First-principles data

LiSrPuSe3 in P2_1/m, no. 11 was studied in r²SCAN+rVV10, where its volume of the unit cell (Z = 2) equals 320.3 Å³.
PbGa2O4 in Ama2 was studied in DFT-r2SCAN, where its unit cell volume (Z = 4) equals 424.2 Å³.
Within DFT (LDA), TiAg2Al3 in Pm, no. 6 is found to have a unit cell volume (6 atoms) of 93.82 Å³.
ZrPd in Cmcm, no. 63 was studied in DFT-PBE, where its conventional cell volume (Z = 4) equals 154.1 Å³.
RbScTe2O8 in P2/c, no. 13 was studied in r²SCAN+rVV10, where its cell volume V equals 328.6 Å³ and its number of atoms in the cell equals 24.
Ta2NbCo3Ge2Si in Amm2 was studied in SevenNet-l3i5 (machine-learned potential), where its unit cell volume (Z = 2) equals 252.2 Å³ and its volume per atom equals 14.01 Å³.
Hf4CuZnN2 in P-6m2, no. 187 was studied in PET-MAD-S 1.6 (machine-learned potential), where its volume of the unit cell (Z = 1) equals 120.4 Å³ and its volume per atom equals 15.05 Å³.
1T-ZrSe2 was studied in r²SCAN-L, where its cell volume equals 80.10 Å³ and its number of atoms in the cell equals 3.